Calculated properties

Q: What does PET-MAD, by classical dynamics give for rubidium hexafluorozirconate (Rb2ZrF6) (Cmcm) (element: F, temperature: 800, vacancies: 0) (remark: from simulated cells that differ widely)?
A: The log10 of F's tracer diffusion coefficient (or its upper limit) at 800 K in the perfect crystal, in dynamics under a universal potential is -5.65 cm²/s.